DFT results

Formula, Space group, Method, Remark, Result
AuH4WNS4, #82, DFT-LDA, -, unit-cell volume (22 atoms) 332.8 Å³
Pb4SeS3, #221, WC, -, unit-cell volume 215.7 Å³; number of formula units Z 1
Ag4MnCl6F, #216, r2SCAN+U+rVV10, -, unit-cell volume 1274 Å³; number of atoms in the cell 48; volume per atom 26.55 Å³
K2MgS2, #72, r2SCAN+rVV10, -, unit-cell volume (20 atoms) 541.8 Å³; volume per atom 27.09 Å³
CdHgS2, #160, DFT-LDA, -, unit-cell volume (hexagonal axes) 293.5 Å³; number of formula units Z 3
Rb3Cl2I, #187, MACE-MPA-0+D3(BJ) (machine-learned potential), -, unit-cell volume (Z = 1) 233.5 Å³; volume per atom 38.91 Å³
TiO2, Fd-3m, DFT (PBEsol), -, unit-cell volume 580.9 Å³; number of atoms in the cell 24; volume per atom 24.20 Å³
Zn2PbO4, #227, DFT (PBE), -, unit-cell volume (56 atoms) 707.0 Å³; volume per atom 12.63 Å³
InGa4N3As2, #160, PET-OMAD-S (machine-learned potential), -, "unit-cell volume (hexagonal axes, 30 atoms) 489.9 Å³; volume per atom 16.33 Å³"
FeBe3, #139, DFT (r2SCAN), -, unit-cell volume 203.8 Å³; number of atoms in the cell 24
Nb2VMo, #5, PET-OMAD-S (machine-learned potential), -, unit-cell volume 126.7 Å³; number of formula units Z 2
RuAsTe, #14, hybrid DFT (HSE06), -, unit-cell volume 233.6 Å³; number of formula units Z 4
Hf2ZrRh, #123, DFT (r2SCAN), -, unit-cell volume (Z = 1) 79.04 Å³
InB3N4, #187, rev-vdW-DF2, -, unit-cell volume 96.72 Å³; number of formula units Z 1; volume per atom 12.09 Å³
NiAs-type PtSb, P63/mmc, PET-OMAD-S (machine-learned potential), -, unit-cell volume (Z = 2) 82.35 Å³
RbK2Cu3P2, R-3m, DFT (r2SCAN), -, unit-cell volume (hexagonal axes) 568.6 Å³; number of atoms in the cell 24
LaScO3, P2/c, DFT (PBEsol), -, unit-cell volume (Z = 4) 266.1 Å³
KB3S5, #5, DFT (r2SCAN), -, unit-cell volume (Z = 2) 379.6 Å³
RbTlIn2Se4, #125, r2SCAN+rVV10, -, unit-cell volume 459.8 Å³; number of formula units Z 2
MoAu8, #139, DFT (PBEsol), -, unit-cell volume 304.6 Å³; number of formula units Z 2
Cs3AuC4N4, #161, r2SCAN+SOC, -, unit-cell volume (hexagonal axes) 1822 Å³; number of formula units Z 6
CoAg5, #65, PET-OMat-S (machine-learned potential), not the ground state, unit-cell volume 202.0 Å³; number of formula units Z 2; volume per atom 16.83 Å³
Li2HfZn3, #123, HISS, -, unit-cell volume 95.45 Å³; number of atoms in the cell 6; volume per atom 15.91 Å³
MgSn(AsO4)2, C2/m, DFT (r2SCAN), -, unit-cell volume (Z = 2) 294.2 Å³; volume per atom 12.26 Å³
TiTaVCr3, #160, DFT (r2SCAN), -, "unit-cell volume (hexagonal axes, Z = 3) 247.7 Å³"
LaRuZn2, #62, DFT (r2SCAN), -, unit-cell volume (Z = 4) 312.8 Å³
ZrNiBi, #216, DFT (PBE), -, unit-cell volume (12 atoms) 248.6 Å³
Cu2S, P43212, DFT (PBEsol), -, unit-cell volume (Z = 4) 169.2 Å³; volume per atom 14.10 Å³
Sr3Sn5S12, #230, r2SCAN+rVV10, -, unit-cell volume (Z = 8) 4134 Å³
euclase (BeAlSiO4(OH)), -, r2SCAN+D4, -, unit-cell volume 309.2 Å³; number of atoms in the cell 36
Nb4Fe5Ni2Si, #12, DFT (r2SCAN), -, unit-cell volume 319.7 Å³; number of atoms in the cell 24
MoP2O8, C2, r2SCANh, -, unit-cell volume 276.3 Å³; number of formula units Z 2